formula  symmetry  method  result
Cd2Mg4S5Se  R3m, No. 160  r2SCAN  unit cell volume (hexagonal axes) 869.1 Å³; number of formula units Z 3; volume per atom 24.14 Å³
La4FeCo3Sn4N4  I-42m, No. 121  PBEsol  cell volume 566.1 Å³; number of atoms in the cell 32; volume per atom 17.69 Å³
tetrataenite (FeNi)  -  revPBE  conventional cell volume (2 atoms) 23.14 Å³
ordered YCuSe0.75S0.25Te  Pm, No. 6  r2SCAN  conventional cell volume 422.0 Å³; number of atoms in the cell 16
BeSi2O5  Ccc2, No. 37  r2SCAN  unit cell volume 369.9 Å³; number of atoms in the cell 32
h-scandium mononitride  -  r2SCAN  unit cell volume 54.00 Å³; number of formula units Z 2; volume per atom 13.50 Å³
MgZr2Pd9  P4/mmm, No. 123  r2SCAN  cell volume 189.1 Å³; number of atoms in the cell 12
NaCl-type gallium(III) arsenide  -  r2SCAN  conventional cell volume 151.2 Å³; number of formula units Z 4; volume per atom 18.90 Å³
Pt3Se4Te2  C2/m  PET-MAD-S 1.6 (machine-learned potential)  unit cell volume (Z = 2) 432.2 Å³
Be2Cd2Sn3PbAs8  C2  r2SCAN  unit cell volume 815.7 Å³; number of formula units Z 2
NiAg3  P4/nmm  EAM (force field)  conventional cell volume 126.4 Å³; number of formula units Z 2; volume per atom 15.80 Å³
Ca2AgY  P4mm, No. 99  PBEsol  unit cell volume (Z = 1) 123.1 Å³
C12H12Br4CuN2  P-1, No. 2  r2SCAN+D3(BJ)  cell volume V (31 atoms) 374.1 Å³; volume per atom 12.07 Å³
Rb4I3BrF4  Amm2, No. 38  HSE06  cell volume V 733.7 Å³; number of atoms in the cell 24
BeZn2CdTe4  P-42m  LDA  unit cell volume 216.4 Å³; number of atoms in the cell 8; volume per atom 27.04 Å³
D022 VPd3  -  CHGNet 0.3.0 (machine-learned potential)  unit-cell volume 118.4 Å³; number of formula units Z 2
AuScSSe  R3m, No. 160  PBE  conventional cell volume (hexagonal axes) 248.2 Å³; number of formula units Z 3; volume per atom 20.68 Å³
Ba5SrCa5  P-6m2, No. 187  r2SCAN  conventional cell volume 637.2 Å³; number of formula units Z 1
Pd2B  I4/mcm  PBEsol  conventional cell volume 138.1 Å³; number of atoms in the cell 12
Ag2InGaSe4  I-4, No. 82  r2SCAN  volume of the conventional unit cell 423.0 Å³; number of formula units Z 2
TaAlPt4  F-43m, No. 216  HSE06  unit cell volume 390.7 Å³; number of formula units Z 4; volume per atom 16.28 Å³
Bi3Al2Te3Br9  Cm, No. 8  r2SCAN+D4  unit cell volume (34 atoms) 1230 Å³; volume per atom 36.18 Å³
Hg2Ir2O7  Fd-3m, No. 227  r2SCAN  cell volume V (Z = 8) 1064 Å³
CsSb3Te2  C2, No. 5  r2SCAN+rVV10  cell volume 439.4 Å³; number of formula units Z 2